First-principles data

| compound | symmetry | system | theory | remark | result | experiment |
|---|---|---|---|---|---|---|
| Ho2O2S | P-3m1, No. 164 | - | r2SCAN meta-GGA | - | static dielectric constant ε0 12.9 | - |
| ilmenite-type SnCdO3 | - | substitutional Sb on the Cd site, 1 in 8 | HSE06 hybrid DFT | - | computed max. energy gap near EF 1.953 eV; computed energy separation between the highest filled and lowest empty states 0.000 eV | undoped SnCdO3 (ilmenite, R-3): band gap 3.07 eV |
| TiZr2HfO8 | Pm, No. 6 | +3% biaxial strain in the (001) plane, other dimensions held | DFT (PBEsol) | - | wavenumber of the lowest-lying optical phonon at the Brillouin zone centre (negative if imaginary) -176.2 1/cm; orientationally averaged electronic relative permittivity εr,∞ 3.417; polarization-averaged long-wavelength refractive index 1.849 | - |
| CuLuSrS3 | Cmcm, No. 63 | - | r2SCAN meta-GGA | - | magnitude of the Lu quadrupole coupling constant 229 MHz; max. NQR freq. (Lu) 47.2 MHz; electric field gradient Vzz at Cu 1.28 ×10²¹ V/m²; asymmetry parameter η of the Cu EFG tensor 0.84; magnitude of the Cu quadrupole coupling constant 6.83 MHz; max. NQR freq. (Cu) 3.79 MHz | - |
| In2Y2Se | R-3m, No. 166 | - | DFT (PBEsol) | doubtful: the average over energy may be far from the value at the Fermi level itself, and can even change the other way | density of electronic states g(E) within roughly 0.2 eV on either side of the Fermi level 0.274 states/eV per atom | - |
| Ga4MgSr | P-6m2, No. 187 | - | r2SCAN meta-GGA | - | atomic volume 21.1 A^3/atom | - |
| P63/mmc AgAlO2(10-10) on R-3m CuFeO2(01-12) | - | - | r²SCAN+rVV10 with HSE06 band edges | - | valence band offset (AgAlO2 relative to CuFeO2) -1.11 eV; conduction band offset (AgAlO2 relative to CuFeO2) 0.0458 eV | - |
| Mn6SiGeC2 | I-42m, No. 121 | - | BEEF-vdW | doubtful | density of electronic states g(E) within roughly 0.4 eV on either side of the Fermi level 0.618 states/eV per atom; spin polarization near the Fermi level 0.76 %; highest spin magnetic moment among all atomic sites 1.845 μ_B | - |